DFT results

r²SCAN predicts that ZnMnScS4 [Imma] has a plasma frequency ωp of 1.54 eV, a square root of the mean-square Fermi velocity of 3.24 ×10⁵ m/s, an electrical resistivity times electron MFP of 69.6 ×10⁻¹⁶ Ω m², a lowest plasma frequency ωp of 1.38 eV, a ħω_p (max) of 1.82 eV and a ρ0λ along the best axis of 52.4 ×10⁻¹⁶ Ω m². r²SCAN predicts that Cu5Au2Zn intermetallic [I4/mmm, no. 139] has a plasma frequency ωp of 8.10 eV, a square root of the mean-square Fermi velocity of 10.9 ×10⁵ m/s, an electrical resistivity times electron MFP of 8.32 ×10⁻¹⁶ Ω m², a lowest plasma frequency ωp of 7.61 eV, a ħω_p (max) of 8.33 eV and a ρ0λ along the best axis of 7.82 ×10⁻¹⁶ Ω m². r²SCAN gives the calcium palladium nitride Ca2PdN [Cmcm, no. 63] a plasma frequency ωp of 2.85 eV, a square root of the mean-square Fermi velocity of 5.68 ×10⁵ m/s, an electrical resistivity times electron MFP of 36.2 ×10⁻¹⁶ Ω m², a lowest plasma frequency ωp of 0.90 eV, a ħω_p (max) of 3.67 eV and a ρ0λ along the best axis of 23.4 ×10⁻¹⁶ Ω m². r2SCAN+rVV10 predicts that Bi-IV [Cmce, no. 64] has a plasma frequency ωp of 6.00 eV, a square root of the mean-square Fermi velocity of 9.60 ×10⁵ m/s, an electrical resistivity times electron MFP of 13.9 ×10⁻¹⁶ Ω m², a lowest plasma frequency ωp of 5.64 eV, a ħω_p (max) of 6.51 eV and a ρ0λ along the best axis of 12.2 ×10⁻¹⁶ Ω m². r2SCAN+rVV10 gives LiAgRuBr6 [P-31c] a plasma frequency ωp of 0.44 eV, a square root of the mean-square Fermi velocity of 0.79 ×10⁵ m/s, an electrical resistivity times electron MFP of 221 ×10⁻¹⁶ Ω m², a lowest plasma frequency ωp of 0.37 eV, a ħω_p (max) of 0.47 eV and a ρ0λ along the best axis of 204 ×10⁻¹⁶ Ω m². r²SCAN gives Ni3Pt13 intermetallic [Amm2, no. 38] a plasma frequency ωp of 5.00 eV, a square root of the mean-square Fermi velocity of 3.52 ×10⁵ m/s, an electrical resistivity times electron MFP of 8.37 ×10⁻¹⁶ Ω m², a lowest plasma frequency ωp of 4.77 eV, a ħω_p (max) of 5.12 eV and a ρ0λ along the best axis of 7.97 ×10⁻¹⁶ Ω m². r²SCAN predicts that Ti12NbSn3 [Pmmm] has a plasma frequency ωp of 2.10 eV, a square root of the mean-square Fermi velocity of 1.78 ×10⁵ m/s, an electrical resistivity times electron MFP of 21.9 ×10⁻¹⁶ Ω m², a lowest plasma frequency ωp of 1.70 eV, a ħω_p (max) of 2.37 eV and a ρ0λ along the best axis of 17.9 ×10⁻¹⁶ Ω m². r²SCAN gives Ca2Au3Zn4Ga intermetallic [P-4m2, no. 115] a plasma frequency ωp of 5.52 eV, a square root of the mean-square Fermi velocity of 7.49 ×10⁵ m/s, an electrical resistivity times electron MFP of 13.0 ×10⁻¹⁶ Ω m², a lowest plasma frequency ωp of 3.60 eV, a ħω_p (max) of 6.27 eV and a ρ0λ along the best axis of 10.2 ×10⁻¹⁶ Ω m². r²SCAN gives the manganese cobalt arsenide MnCo3As4 [P2/m, no. 10] a plasma frequency ωp of 4.40 eV, a square root of the mean-square Fermi velocity of 5.25 ×10⁵ m/s, an electrical resistivity times electron MFP of 14.3 ×10⁻¹⁶ Ω m², a lowest plasma frequency ωp of 4.00 eV, a ħω_p (max) of 4.95 eV and a ρ0λ along the best axis of 11.0 ×10⁻¹⁶ Ω m². r²SCAN gives HoNiSn [P-62m] a plasma frequency ωp of 2.96 eV, a square root of the mean-square Fermi velocity of 4.30 ×10⁵ m/s, an electrical resistivity times electron MFP of 24.8 ×10⁻¹⁶ Ω m², a lowest plasma frequency ωp of 2.47 eV, a ħω_p (max) of 3.74 eV and a ρ0λ along the best axis of 14.7 ×10⁻¹⁶ Ω m². r²SCAN gives Hf6SnC [R-3] a plasma frequency ωp of 2.42 eV, a square root of the mean-square Fermi velocity of 2.69 ×10⁵ m/s, an electrical resistivity times electron MFP of 23.6 ×10⁻¹⁶ Ω m², a lowest plasma frequency ωp of 2.27 eV, a ħω_p (max) of 2.71 eV and a ρ0λ along the best axis of 18.3 ×10⁻¹⁶ Ω m². r²SCAN predicts that TiNi6Cu intermetallic [P4/mmm, no. 123] has a plasma frequency ωp of 3.84 eV, a square root of the mean-square Fermi velocity of 2.84 ×10⁵ m/s, an electrical resistivity times electron MFP of 11.0 ×10⁻¹⁶ Ω m², a lowest plasma frequency ωp of 3.71 eV, a ħω_p (max) of 4.10 eV and a ρ0λ along the best axis of 9.32 ×10⁻¹⁶ Ω m². r²SCAN predicts that V2MnFe intermetallic [P4/mmm, no. 123] has a plasma frequency ωp of 4.82 eV, a square root of the mean-square Fermi velocity of 5.47 ×10⁵ m/s, an electrical resistivity times electron MFP of 12.1 ×10⁻¹⁶ Ω m², a lowest plasma frequency ωp of 4.79 eV, a ħω_p (max) of 4.88 eV and a ρ0λ along the best axis of 11.7 ×10⁻¹⁶ Ω m². r2SCAN+rVV10 predicts that the nickel selenide NiSe2 [P-3m1, no. 164] has a plasma frequency ωp of 4.42 eV, a square root of the mean-square Fermi velocity of 5.68 ×10⁵ m/s, an electrical resistivity times electron MFP of 15.0 ×10⁻¹⁶ Ω m², a lowest plasma frequency ωp of 4.33 eV, a ħω_p (max) of 4.47 eV and a ρ0λ along the best axis of 14.9 ×10⁻¹⁶ Ω m². r²SCAN gives SrAg2InAl [Imm2] a plasma frequency ωp of 5.17 eV, a square root of the mean-square Fermi velocity of 8.13 ×10⁵ m/s, an electrical resistivity times electron MFP of 16.1 ×10⁻¹⁶ Ω m², a lowest plasma frequency ωp of 4.78 eV, a ħω_p (max) of 5.38 eV and a ρ0λ along the best axis of 14.8 ×10⁻¹⁶ Ω m². r²SCAN gives CrFe2Ir3 intermetallic [Cmmm, no. 65] a plasma frequency ωp of 2.98 eV, a square root of the mean-square Fermi velocity of 2.90 ×10⁵ m/s, an electrical resistivity times electron MFP of 17.5 ×10⁻¹⁶ Ω m², a lowest plasma frequency ωp of 2.50 eV, a ħω_p (max) of 3.33 eV and a ρ0λ along the best axis of 14.2 ×10⁻¹⁶ Ω m².